Calculated properties

At the r2SCAN level, MgNiPt2 (space group Cmmm) shows an unscreened Drude plasma energy of 6.02 eV, a minimum principal-axis bare plasma energy ħω_p,min of 5.70 eV, a plasmonic figure of merit −ε′/ε″ at 633 nm of 0.41, an opaque-surface solar absorptance α_sol of 33 %, a luminous transmittance of a 10 nm thick film of 24 % and a spectral width of the hyperbolic regime of 0.00 eV. At the r2SCAN level, PdCu₄Au₅ (space group P4/mmm) shows an unscreened Drude plasma energy of 7.35 eV, a minimum principal-axis bare plasma energy ħω_p,min of 7.11 eV, a plasmonic figure of merit −ε′/ε″ at 633 nm of 1.1, an opaque-surface solar absorptance α_sol of 25 %, a luminous transmittance of a 10 nm thick film of 38 % and a spectral width of the hyperbolic regime of 0.00 eV.